Calculated properties

Compound  Space group  Method  Remark  Result
Co2Ga2S5  P63/mmc  PBEsol+DMFT  -  Sommerfeld coefficient γ 59.274 mJ/(mol K²)
tetragonal NaCuTe2Se4  No. 121  r2SCAN+rVV10  -  hull distance 88 meV/atom; cohesive energy 2.89 eV per atom; density of states at the Fermi level 0.32 per eV per atom; γ_bare 6.00 mJ/(mol K²); ρ 5.21 g cm⁻³; ΔHf (incl. SOC) -0.254 eV per atom
orthorhombic La3Ga3Ge (lanthanum gallium germanide)  No. 44  DFT-r2SCAN  -  hull distance 58 meV/atom; cohesive energy 4.26 eV per atom; density of states at the Fermi level 0.61 per eV per atom; γ_bare 10.01 mJ/(mol K²); ρ 6.33 g cm⁻³
tetragonal La2Pt3GaGe4 (lanthanum platinum gallium germanide)  No. 115  DFT-r2SCAN  -  hull distance 13 meV/atom; cohesive energy 5.28 eV per atom; density of states at the Fermi level 0.37 per eV per atom; γ_bare 8.6 mJ/(mol K²); ρ 10.35 g cm⁻³; ΔHf (incl. SOC) -0.939 eV per atom
tetragonal SmSF  No. 129  DFT-r2SCAN  -  vibrational entropy S_vib at T = 50 K 5.7 J/(mol K); vibrational entropy S_vib at T = 100 K 22.8 J/(mol K); vibrational entropy S_vib at T = 200 K 57.3 J/(mol K); vibrational entropy S_vib at T = 298 K 83.1 J/(mol K); vibrational entropy S_vib at T = 600 K 132.6 J/(mol K); vibrational entropy S_vib at T = 1000 K 170.4 J/(mol K)
glassy Se61As39  -  r2SCAN+rVV10  a learned potential made the glass  vibrational entropy S_vib at 300 K 5.06 k_B per atom; ZPVE 26.0 meV/atom
CeEuCo4Si4  P4/mmm  DFT-r2SCAN  -  hull distance 8 meV/atom; cohesive energy 5.00 eV per atom; density of states at the Fermi level 0.64 per eV per atom; γ_bare 15.0 mJ/(mol K²); ρ 6.93 g cm⁻³
tetragonal intermetallic Ba2Mg4In3Sn  No. 115  DFT-r2SCAN  -  hull distance 65 meV/atom; cohesive energy 2.54 eV per atom; density of states at the Fermi level 0.53 per eV per atom; γ_bare 12.4 mJ/(mol K²); ρ 4.66 g cm⁻³; ΔHf (incl. SOC) -0.407 eV per atom
rhombohedral LaCuO3 (lanthanum copper oxide)  No. 167  PBEsol+DMFT  -  Sommerfeld coefficient γ 3.595 mJ/(mol K²)
tetragonal Ca2Zn5Si3 (calcium zinc silicide)  No. 99  DFT-r2SCAN  -  hull distance 0.0 meV/atom; cohesive energy 2.91 eV per atom; density of states at the Fermi level 0.21 per eV per atom; γ_bare 5.0 mJ/(mol K²); ρ 4.57 g cm⁻³
tetragonal dititanium carbide (Ti2C)  No. 136  PBEsol+DMFT  -  Sommerfeld coefficient γ 5.331 mJ/(mol K²)
tetragonal intermetallic MgPd5Ag2  No. 139  PBEsol+DMFT  -  Sommerfeld coefficient γ 7.728 mJ/(mol K²)
hexagonal Y3NiAl3Si2 (yttrium nickel aluminum silicide)  No. 189  DFT-r2SCAN  -  hull distance 0.0 meV/atom; cohesive energy 4.89 eV per atom; density of states at the Fermi level 0.40 per eV per atom; γ_bare 8.46 mJ/(mol K²); ρ 4.54 g cm⁻³
Ti3Fe6InGa2  Immm  PBEsol+DMFT  -  Sommerfeld coefficient γ 65.81 mJ/(mol K²)
trigonal HfMnSb2 (hafnium manganese antimonide)  No. 164  DFT-r2SCAN  -  hull distance 0.0 meV/atom; cohesive energy 4.11 eV per atom; density of states at the Fermi level 0.38 per eV per atom; γ_bare 3.56 mJ/(mol K²); ρ 8.45 g cm⁻³; ΔHf (incl. SOC) -0.444 eV per atom
Nb3MoMn2  P4/mmm  DFT-r2SCAN  -  hull distance 82 meV/atom; cohesive energy 5.22 eV per atom; density of states at the Fermi level 0.57 per eV per atom; γ_bare 8.04 mJ/(mol K²); ρ 8.46 g cm⁻³
monoclinic TlAuUTe3 (thallium gold uranium telluride)  No. 11  r2SCAN+rVV10  -  hull distance 21 meV/atom; cohesive energy 3.89 eV per atom; density of states at the Fermi level 0.55 per eV per atom; γ_bare 7.74 mJ/(mol K²); ρ 8.71 g cm⁻³; ΔHf (incl. SOC) -0.581 eV per atom
rock-salt gadolinium phosphide (GdP)  -  DFT-r2SCAN  -  heat capacity Cv at 50 K 13.6 J/(mol K); heat capacity Cv at 100 K 29.6 J/(mol K); heat capacity Cv at 200 K 42.6 J/(mol K); heat capacity Cv at 298 K 46.4 J/(mol K); heat capacity Cv at 600 K 49.0 J/(mol K); heat capacity Cv at 1000 K 49.6 J/(mol K)
tetragonal Sc2MoO6 (scandium molybdenum oxide)  No. 136  DFT-r2SCAN  -  heat capacity Cv at 50 K 18.0 J/(mol K); heat capacity Cv at 100 K 61.2 J/(mol K); heat capacity Cv at 200 K 131.4 J/(mol K); heat capacity Cv at 298 K 169.2 J/(mol K); heat capacity Cv at 600 K 207.0 J/(mol K); heat capacity Cv at 1000 K 217.8 J/(mol K)
Hf5CoSn3  P63/mcm  r2SCAN+DMFT at 600 K with a fixed double counting  -  magnetic-ion contribution to the states at the poorer edge of the DMFT gap (0 if there is no gap or a wide band sets it) 0.00 %; electronic heat capacity coefficient by DMFT 19.62 mJ/(mol K²)
HgBe2Te3  Pmn21  r2SCAN+rVV10, harmonic  -  ω_upper/ω_lower of the lowest phonon gap (r2SCAN, 1 if none) 2.2; zero-point energy (r2SCAN) 38.6 meV/atom; vibrational entropy S_vib at 298 K (r2SCAN) 212.4 J/(mol K)
tetragonal intermetallic SrPdSn3  No. 107  DFT-r2SCAN  -  heat capacity Cv at 50 K 65.0 J/(mol K); heat capacity Cv at 100 K 102.0 J/(mol K); heat capacity Cv at 200 K 118.0 J/(mol K); heat capacity Cv at 298 K 121.5 J/(mol K); heat capacity Cv at 600 K 124.0 J/(mol K); heat capacity Cv at 1000 K 124.5 J/(mol K)
A15 V3Au  No. 223  DFT-r2SCAN  -  heat capacity Cv at 50 K 22.8 J/(mol K); heat capacity Cv at 100 K 58.8 J/(mol K); heat capacity Cv at 200 K 86.0 J/(mol K); heat capacity Cv at 298 K 93.2 J/(mol K); heat capacity Cv at 600 K 98.0 J/(mol K); heat capacity Cv at 1000 K 99.2 J/(mol K)
Y6RhAl2  P-62m  DFT-r2SCAN  -  hull distance 46 meV/atom; cohesive energy 4.57 eV per atom; density of states at the Fermi level 0.95 per eV per atom; γ_bare 20.25 mJ/(mol K²); ρ 4.74 g cm⁻³